According to r2SCAN+rVV10, SiO₂(101) (I-42d) deposited on CaF₂(111) has a shortest distance across of 1.60 Å. According to r2SCAN+rVV10, Cr₃C₂(001) deposited on AlInP₂(112) [zincblende (110)] has a shortest distance across of 2.24 Å and an interface dipole of 0.31 eV. At the r2SCAN+rVV10 level, rhombohedral LaAlO₃(01-12) deposited on Bi₂GeO₅(100) shows a shortest distance across of 2.12 Å. At the r2SCAN+rVV10 level, Ag(110) deposited on MgWO₄(110), fit 3 shows a shortest distance across of 2.39 Å and an interface dipole of -0.892 eV. At the r2SCAN+rVV10 level, MoSi₂(001) deposited on YScO₃(001) shows a shortest distance across of 1.69 Å and an interface dipole of 1.78 eV. At the r2SCAN+rVV10 level, Im-3m Mo(111) on P-3m1 BaMg2As2(0001) shows a shortest distance across of 2.66 Å and an interface dipole of 1.09 eV. At the r2SCAN+rVV10 level, HfW₂(111) deposited on BeO(0001)A shows a shortest distance across of 2.29 Å and an interface dipole of 1.01 eV. According to r2SCAN+rVV10, TaN(10-10) (P-62m) deposited on ZnAl₂O₄(111) has a shortest distance across of 1.90 Å.